DFT results

DFT (r2SCAN) run on Mo3Nb (Cmmm) finished: volume of the unit cell = 129.4 Å³, number of formula units Z = 2
PET-OMat-S (machine-learned potential) run on Cr3Pt5 (Cmmm) finished: volume of the unit cell = 237.4 Å³, number of atoms in the cell = 16, volume per atom = 14.84 Å³